Ag₃Cu₂ (P4mm)
functional: DFT-r2SCAN
volume of the conventional unit cell: 149.8 Å³
number of formula units Z: 2

δ-gallium selenide
functional: PBE+D3(BJ)
volume of the conventional unit cell: 393.5 Å³
number of formula units Z: 8
volume per atom: 24.60 Å³

In₂GaSb₃ (I-4m2)
functional: DFT-PBE
volume of the conventional unit cell: 412.5 Å³
number of formula units Z: 2
volume per atom: 34.37 Å³

vulcanite copper monotelluride
functional: B3LYP
remark: it relaxed far from the starting structure
volume of the conventional unit cell (4 atoms): 148.2 Å³

Cd2Ge2AsP3 (C2)
functional: HISS
volume of the conventional unit cell: 363.8 Å³
number of formula units Z: 2

fcc cobalt
functional: DFT-PBEsol
volume of the conventional unit cell: 41.43 Å³
number of atoms in the cell: 4

PbSn₄Se₅ (R-3m)
functional: MACE-MPA-0 (machine-learned potential)
volume of the conventional unit cell (hexagonal axes, Z = 3): 844.4 Å³
volume per atom: 28.15 Å³

NaBaYWO6 (F-43m)
functional: MS1
volume of the conventional unit cell: 578.1 Å³
number of formula units Z: 4
volume per atom: 14.45 Å³

Th₂Ni₂In (P4/mbm)
functional: r²SCAN+rVV10
volume of the conventional unit cell: 213.0 Å³
number of formula units Z: 2

Pt2Mo-type VNi₂
functional: MEAM (force field)
remark: doubtful: it relaxed to a cell whose proportions differ from the given one's by over 8%
volume of the conventional unit cell: 72.84 Å³
number of formula units Z: 2
volume per atom: 12.14 Å³

Na₂Au₃Cd₁₄ (R-3m)
functional: DFT-PBE
volume of the conventional unit cell (hexagonal axes): 1307 Å³
number of formula units Z: 3

PbHgS2 (P3m1)
functional: PET-OMAD-S (machine-learned potential)
volume of the conventional unit cell: 235.0 Å³
number of atoms in the cell: 8

La₃ScS₄ (Cmmm)
functional: DFT-r2SCAN
volume of the conventional unit cell (16 atoms): 377.4 Å³
volume per atom: 23.59 Å³

B1 indium nitride
functional: DFT-PBE
volume of the conventional unit cell (8 atoms): 103.6 Å³

Tl2Fe2Ge2O7 (Ama2)
functional: PBE+U
volume of the conventional unit cell: 849.7 Å³
number of atoms in the cell: 52
volume per atom: 16.34 Å³

vanadium oxyhydroxide (Pnma)
functional: r²SCAN+U
volume of the conventional unit cell: 140.6 Å³
number of atoms in the cell: 16

Gd₂GaSbO₇ (Imma)
functional: DFT-r2SCAN
volume of the conventional unit cell: 542.5 Å³
number of atoms in the cell: 44
volume per atom: 12.33 Å³

W2TaB2 (P4/mbm)
functional: MS1
volume of the conventional unit cell (10 atoms): 117.2 Å³

Cs₂TlNbTe₄ (I-42d)
functional: r²SCAN+rVV10
volume of the conventional unit cell: 1465 Å³
number of atoms in the cell: 32
volume per atom: 45.77 Å³

PtTi₄O₁₀ (P4₂/mnm)
functional: r²SCAN+U
volume of the conventional unit cell (30 atoms): 316.8 Å³

AuGa2 (Ibam)
functional: HSE03
volume of the conventional unit cell: 217.0 Å³
number of atoms in the cell: 12

La₂NiTiO₆ (Fm-3m)
functional: PET-OMat-S (machine-learned potential)
volume of the conventional unit cell: 485.2 Å³
number of atoms in the cell: 40
volume per atom: 12.13 Å³

Ag₉Au (Pmmm)
functional: EAM (force field)
volume of the conventional unit cell (Z = 1): 170.1 Å³

orthorhombic tridymite (SiO2) (C2221)
functional: non-SCC DFTB (tight binding)
volume of the conventional unit cell (24 atoms): 333.8 Å³
volume per atom: 13.91 Å³